compound; symmetry; functional; average imaginary part of the interband relative permittivity (800–2500 nm)
hexagonal Y3Pd2PtSn3; P-62m, no. 189; r²SCAN; 18
orthorhombic Mg2ZnSi; Amm2, no. 38; r²SCAN; 9.4
tetragonal BaAuZn2P; I4mm, no. 107; r²SCAN; 9.1
tetragonal Pd3PtAu12; P4/mmm, no. 123; r²SCAN; 13
tetragonal ordered VW0.8Mo0.2; P4/mmm, no. 123; r²SCAN; 27
monoclinic Pd6Ag5Au; C2/m, no. 12; r²SCAN; 24
orthorhombic Mg2Ir2B; Immm, no. 71; r²SCAN; 13
orthorhombic ZrNiRuZn; Pmmm, no. 47; r²SCAN; 36
Sc3RhAl2; P4/mmm; r²SCAN; 21
orthorhombic TiPt2Ga2; Pmmn, no. 59; r²SCAN; 32
tetragonal SrAuZnGe2; I-4m2, no. 119; r²SCAN; 16
rhombohedral PtAg6Au8; R-3, no. 148; r²SCAN; 42
rhombohedral Ti2MnPtSb2; R3m, no. 160; r²SCAN; 9.0
tetragonal BaIrZn2Ga; P4/mmm, no. 123; r²SCAN; 2.5
tetragonal ScNb4Ru5; P4/mmm, no. 123; r²SCAN; 39
tetragonal URu2Si2; I4/mmm, no. 139; r²SCAN; 27